Computed values

EAM (force field) gives MgAgCu (space group Imma) a cell volume (Z = 4) of 209.7 Å³.

PET-OMAD-S+D3(BJ) (machine-learned potential) predicts that B1 aluminium nitride has a unit cell volume (Z = 4) of 64.83 Å³.

r²SCAN gives orthorhombic CaMgAl (space group Imma) a unit cell volume (Z = 4) of 290.4 Å³.

r²SCAN+rVV10 predicts that tetragonal CdBeS₂ (space group I4̄2d) has a cell volume V (16 atoms) of 301.4 Å³.

HSE06 predicts that monoclinic In₈N₄P₂SbAs (space group Cm) has a volume of the unit cell (32 atoms) of 682.6 Å³ and a volume per atom of 21.33 Å³.

r²SCAN+rVV10 gives monoclinic BaPd₂S₄ (space group P2₁/m) a volume of the conventional unit cell of 307.9 Å³ and a number of atoms in the cell of 14.

r²SCAN+rVV10 gives A15 Nb₃Te a cell volume V of 145.1 Å³, a number of formula units Z of 2 and a volume per atom of 18.14 Å³.

HSE06 predicts that rhombohedral LuZnPO (space group R3̄m) has a volume of the conventional unit cell (hexagonal axes, 24 atoms) of 384.1 Å³.